compound, space group, case, method, remark, highest-frequency Γ mode without LO–TO splitting [cm⁻¹]
CoMgMnO4, P2/m, -, r²SCAN+U, without LO-TO splitting, 610
AuCuGeSe4Zn, I-4, -, r2SCAN, without LO-TO splitting, 244
Cl4O4Sc3V, Fmm2, -, rVV10, without LO-TO splitting, 641
C17H10FN3O2, P-1, pressure: 4.5 GPa, HSE06+D3(BJ), doubtful: the cell isn't fully relaxed; without LO-TO splitting, 3333